First-principles data

| Formula | Space group | Case | Functional | Remark | Result |
|---|---|---|---|---|---|
| ordered Sr0.75Ca0.25O | Cmmm | interstitial H (H_i) | DD-RSH-CAM | - | (+1/-1) charge transition level above the VBM 4.62 eV; (+1/-1) charge transition level below the CBM 1.81 eV |
| IGZO (InGaZnO4) | P2/m | zinc divacancy (VZn–VZn), ordered arrangement of the alloy atoms | HSE06 | v_Zn–v_Zn can rearrange into a lower defect | (-1/-3) charge transition level above the VBM 2.03 eV; (-1/-3) charge transition level below the CBM 0.96 eV |
| ordered Zr0.75Ti0.25O2 | I-42m | interstitial H (H_i) | DD-RSH-CAM | - | (+1/0) charge transition level above the VBM 4.23 eV; (0/-1) charge transition level above the VBM 5.26 eV |
| MgSn(BO3)2 | R-3 | Al on Sn's site | r²SCAN with HSE06 band edges | further charges may be stable | (0/-1) charge transition level above the VBM 1.78 eV; (0/-1) charge transition level below the CBM 4.06 eV |